* TiTaB4 [I-4m2]: r²SCAN N(E_F) including spin-orbit coupling 0.22 per eV per atom, spin-orbit-corrected cohesive energy E_coh 7.07 eV/atom
* Co3SnTe5 (cobalt tin telluride) [P2/m]: r²SCAN N(E_F) including spin-orbit coupling 0.34 per eV per atom
* Au6Ga2Ge (gold gallium germanide) [C2/m]: r²SCAN N(E_F) including spin-orbit coupling 0.32 per eV per atom
* La2IrGe [P21/m]: r²SCAN N(E_F) including spin-orbit coupling 0.78 per eV per atom